Simulation summary

We ran RPBE on the (001) surface of CaFeSi (P4/nmm) and found that its adsorption energy of atomic oxygen at the GGA-RPBE level is -1.59 eV.

When Ca4IrO6 (R-3c) is calculated with r2SCAN, the mass per unit volume is 5.33 g/cm³, the formation energy with respect to competing phases is 31 meV atom⁻¹, the atomisation energy per atom is 5.54 eV atom⁻¹ and the electronic density of states at the Fermi level N(E_F) is 0.07 per eV per atom.

We ran r2SCAN on Sr2CuPdO5 (#36) and found that its critical temperature for antiferromagnetic order is 39 K, its mean-field critical temperature is 128 K, its Θ_CW is -99 K, its bandwidth of the spin-wave dispersion is 83 meV and its speed of the fastest magnons is 38 km s⁻¹.

When a Cmc2_1 WP2(010)/Pa-3 MgSe2(100) Schottky contact is calculated with r2SCAN+rVV10 with HSE06 band edges (remark: this method failed a lab check: a barrier's change between two metals on one substrate), the electron injection barrier is 1.77 eV and the hole injection barrier is 0.89 eV.

When BaCo2Si2O7 (#15) is calculated with r2SCAN+U, the modulus of rigidity is 37 GPa and the modulus of elasticity in tension is 94 GPa.

When N on O's site next to a vacancy of Zn in wurtzite ZnO (P63mc) is calculated with HSE06 (remark: N_O–v_Zn can rearrange into a lower defect), the pair binding energy for Fermi level in the middle of the gap (isolated defects minus complex) is 2.39 eV, the pair binding energy for Fermi level at the conduction band minimum (isolated defects minus complex) is -0.44 eV and the pair binding energy for neutral defects (isolated defects minus complex) is 2.40 eV.

When Cs2Zn2F7 (#65) is calculated with HSE06, the maximum magnitude of the atomic-sphere moment μ(Zn) is 0.16 μB and the maximum magnitude of the atomic-sphere moment μ(F) is 0.15 μB.

When MnPt6Al (#123) is calculated with r2SCAN, the dip position in the reflection spectrum is 520 nm and the reflectivity at the dip is 57 %.